Calculated properties

WC gives trigonal Pt$_2$Cu$_3$ [No. 164] an average DOS within approximately ±0.2 eV of the Fermi level of 0.932 states/eV per atom.
PBEsol+SOC gives trigonal Zr$_2$TiC$_3$ [No. 164] an average DOS within approximately ±0.2 eV of the Fermi level of 0.152 states/eV per atom.
DFT-PBEsol predicts that Ag4CuAl5 [P-6m2] (at 1.5 GPa) has an average DOS within approximately ±0.2 eV of the Fermi level of 0.253 states/eV per atom.
r²SCAN+SOC predicts that rhombohedral MoGeC$_2$ [No. 160] (keeping the MoSiC$_2$ lattice) has an average DOS within approximately ±0.2 eV of the Fermi level of 0.319 states/eV per atom and a ⟨v$_F$⟩ of 3.614 10⁵ m/s.